DFT results

Calculations on ZrNbMo2Cr4C4 (space group I4mm, #107) with HISS yield a conventional cell volume of 268.4 Å³ and a number of atoms in the cell of 24.

With PBE, we obtain for In2GaSb3 (space group P3m1, #156) a unit cell volume of 206.2 Å³ and a number of atoms in the cell of 6.

Calculations on Ge3MoTe3O2F16 (space group C2, #5) with r2SCAN+rVV10 yield a unit cell volume (100 atoms) of 1500 Å³.

Calculations on CoIrGe2 (space group P21, #4) with SevenNet-0 (machine-learned potential) yield a unit cell volume of 114.4 Å³, a number of atoms in the cell of 8 and a volume per atom of 14.29 Å³.

With r2SCAN, we obtain for cubic silver tantalate a conventional cell volume of 61.99 Å³ and a number of atoms in the cell of 5.

Calculations on lanthanum diselenide (space group Pma2, #28) with PET-OMAD-S (machine-learned potential) yield a cell volume V (Z = 4) of 309.3 Å³ and a volume per atom of 25.77 Å³.

Calculations on Ga2B4As3N3 (space group P3m1, #156) with r2SCAN yield a unit cell volume (Z = 1) of 138.9 Å³ and a volume per atom of 11.57 Å³.

Calculations on TlAgTe (space group Pnma, #62) with r2SCAN yield a cell volume V of 341.9 Å³, a number of atoms in the cell of 12 and a volume per atom of 28.49 Å³.

With r2SCAN, we obtain for MgGeS3 (space group R-3, #148) a unit cell volume (hexagonal axes, Z = 6) of 571.1 Å³.

With r2SCAN0, we obtain for Mn4Nb2O9 (space group P-3c1, #165) a cell volume V (30 atoms) of 345.9 Å³.

With PBEsol, we obtain for Ga4PSb3 (space group Pmm2) a unit cell volume of 209.6 Å³, a number of atoms in the cell of 8 and a volume per atom of 26.20 Å³.

Calculations on Ni3Co5Te16 (space group P2/m, #10) with r2SCAN yield a cell volume of 545.0 Å³ and a number of atoms in the cell of 24.

With r2SCAN+rVV10, we obtain for UIrSn (space group P-62m) a unit cell volume of 190.6 Å³ and a number of formula units Z of 3.

Calculations on HfCuSiAs (space group P4/nmm, #129) with PBEsol yield a cell volume V of 123.8 Å³ and a number of formula units Z of 2.

Calculations on Ba3Yb4O9 (space group R3, #146) with r2SCAN yield a unit cell volume (hexagonal axes, 48 atoms) of 782.9 Å³.

With r2SCAN, we obtain for molybdenum hemicarbide (space group P-3m1, #164) a cell volume V (Z = 1) of 37.47 Å³ and a volume per atom of 12.49 Å³.

With HSE06, we obtain for BiRhSn11Ge3O32 (space group Fmm2, #42) a volume of the unit cell of 2206 Å³, a number of atoms in the cell of 192 and a volume per atom of 11.49 Å³.

Calculations on C16H13NO7Zn (space group P-1, #2) with r2SCAN+rVV10 yield a cell volume (Z = 2) of 702.2 Å³.

Calculations on K2FeVS4 (space group P4222, #93) with HSE06 yield a volume of the conventional unit cell of 406.9 Å³ and a number of formula units Z of 2.

With GAM, we obtain for RbBaP (space group P63/mmc) a volume of the conventional unit cell of 207.1 Å³ and a number of formula units Z of 2.

Calculations on TiV2Pd (space group Ama2) with r2SCAN yield a volume of the unit cell of 234.2 Å³ and a number of atoms in the cell of 16.

With PET-OMat-S (machine-learned potential), we obtain for Fe3Ni3Cd2C2 (space group P4mm, #99) a unit cell volume (Z = 1) of 115.3 Å³ and a volume per atom of 11.53 Å³.

Calculations on LaMgGeSi (space group I41/amd, #141) with r2SCAN yield a unit cell volume of 706.2 Å³ and a number of atoms in the cell of 32.

With r2SCAN, we obtain for Ag3Ge2 (space group Cmcm, #63) a cell volume V of 404.8 Å³ and a number of formula units Z of 4.